| formula | symmetry | system | functional | result |
|---|---|---|---|---|
| Ca2LaCu9 | R-3m, No. 166 | - | DFT (r2SCAN) | first-neighbor distance r(Cu–Cu) 2.50 Å; shortest La–Cu distance 3.00 Å; shortest Ca–Cu distance 3.04 Å |
| K2NiF4-type Ba2ZrO4 | - | -4.5% biaxial strain in the (001) plane, other dimensions held | rVV10 | calculated lowest direct bandgap 3.372 eV |